Simulation summary

With GGA-PBEsol, we obtain for L12 ScAl3 (space group Pm-3m) (on the lattice of ScGa3) an electrical resistivity at 300 K of 5.9 micro-ohm cm.

Calculations on NiMg<sub>2</sub>NF<sub>3</sub> (space group P4/mmm, #123) with r2SCAN+rVV10 yield a theoretical E<sub>g</sub>^dir of 1.57 eV.

Calculations on Ga<sub>7</sub>P<sub>4</sub>As<sub>2</sub>Sb (space group R3m, #160) (+0.75% axial strain in the [0001] direction) with GGA-PBE yield a unit-cell edge length a of 4.008 Å, a cell parameter along the c axis of 69.46 Å, a ρ<sub>calc</sub> of 4.556 g/cc, a mean nearest-neighbour distance of 2.428 Å, a shortest bond length from Sb to its first coordination sphere of 2.574 Å and a maximum distance from Sb to its first-shell neighbors of 2.691 Å.

Calculations on potassium copper gold chloride (K<sub>2</sub>CuAuCl<sub>6</sub>) (space group C2/m, #12) with r2SCAN with spin-orbit coupling yield a VBM spin splitting (r2SCAN) of 0.000 meV, a Rashba parameter at the VBM (r2SCAN) of 0.00 eV Å, a spin splitting at the bottom of the conduction band with the r2SCAN meta-GGA of 0.000 meV, a r2SCAN Rashba coefficient α<sub>R</sub> at the CBM of 0.00 eV Å and a r2SCAN VBM valley splitting of 0.000 meV.

Calculations on a Hf-for-Zr substitution (HfZr) in ZrMo<sub>2</sub> intermetallic (space group I4<sub>1</sub>/amd, #141) (biaxial ε<sub>∥</sub> = -0.8% on (001), doping level 1/8) with r²SCAN yield a near-Fermi-level density of states (DOS, window half-width ≈ 0.4 eV) of 0.574 states/eV per atom.

With r²SCAN, we obtain for potassium hexafluorobismuthate (space group R-3, #148) a ρ<sub>calc</sub> of 3.94 g/cc, a formation energy ΔE<sub>cp</sub> relative to the most competing phases of 18 meV atom⁻¹ and a cohesive energy per atom of 3.42 eV per atom.

With GGA-PBEsol, we obtain for Sm5CuBi3 (space group P63/mcm) a f-electron excitation energy to the unoccupied bands in the Hubbard-I approximation of 5.6 eV.

Calculations on a Cu-for-Ni substitution (CuNi) (site 4 of 4) in Co<sub>2</sub>PtNi<sub>9</sub> intermetallic (space group P4/mmm, #123) (5.56% Cu doping) with GGA-PBE yield a near-Fermi-level density of states (DOS, window half-width ≈ 0.4 eV) of 1.450 states/eV per atom, a spin polarization P close to the Fermi level of -64.90 %, a cell spin magnetic moment of 17.85 μ_B and a maximum local spin moment of 1.800 μ_B.